Computed values

formula & symmetry & functional & result \\
\hline
orthorhombic H$_4$HgO$_6$Te & #33 & r2SCAN+rVV10 & electrons per atom (filled shells, Hg 5d) 9.8; band centre from the valence band top (filled shells, Hg 5d) -4.54 eV; electrons per atom (filled shells, H 1s) 0.3; band centre from the valence band top (filled shells, H 1s) -6.20 eV; electrons per atom (filled shells, Te 5s) 0.7; band centre from the valence band top (filled shells, Te 5s) -10.14 eV \\
La2PS & Pmmn & r2SCAN+rVV10 & electrons per atom (filled shells, La 5d) 2.0; electrons per atom (filled shells, La 4f) 0.2; band centre from the Fermi level (filled shells, La 4f) -2.48 eV; electrons per atom (filled shells, P 3p) 3.8; band centre from the Fermi level (filled shells, P 3p) -2.59 eV; electrons per atom (filled shells, S 3p) 4.6 \\